DFT results

| crystal | symmetry | case | method | remark | result | experimental value |
|---|---|---|---|---|---|---|
| CrMn2SnN | P4/mmm | - | r²SCAN with spin–orbit coupling | - | magnetocrystalline anisotropy coefficient -0.53 MJ/m³; magnetocrystalline anisotropy (MCA) -0.077 meV per magnetic atom | - |
| Ba2Pd6InP | R-3m | - | r2SCAN | - | electric field gradient Vzz at Ba -1.26 ×10²¹ V/m²; barium electric field gradient (EFG) asymmetry parameter 0.00; absolute value of the nuclear quadrupole coupling constant of barium 7.18 MHz; Ba NQR frequency ν_NQR (highest line) 3.59 MHz; electric field gradient Vzz at In -28.8 ×10²¹ V/m²; indium electric field gradient (EFG) asymmetry parameter 0.00 | - |
| LiBa2AuSb2 | P-6m2 | - | HSE06 | - | calculated band gap 0.1 eV | - |
| BaMo2O4 | Imma | - | SCAN+rVV10 | doubtful | electron band mass 1.10 m_0 | - |
| HfGeO4 (hafnium germanate) | I41/amd | - | r2SCAN | - | modulus of rigidity (G) 95.5 GPa; modulus of elasticity 251 GPa; Poisson's ratio ν 0.31; ρ_calc 7.52 g/cm3; incompressibility K 219 GPa; Ranganathan–Ostoja-Starzewski anisotropy index 1.1 | HfGeO4 (I41/a): bulk modulus 242 GPa |
| Ba2LaBiO6 | C2/m | negative charge carriers (e⁻) | HSE06 with spin–orbit coupling | - | peak relaxation-time-normalized power factor at 300 K with S at least 100 μV K⁻¹ in absolute value 3.0 ×10¹⁰ W/(m K² s); peak relaxation-time-normalized power factor at 600 K with S at least 100 μV K⁻¹ in absolute value 19 ×10¹⁰ W/(m K² s) | - |
| Zr4AuAs | P4/mcc | - | r2SCAN | - | D(EF) with spin-orbit interaction 0.68 per eV per atom | - |
| C16H10Fe4O12S4 | P-1 | - | r²SCAN+rVV10 | - | net magnetic moment μ 0.0 μB per atom | - |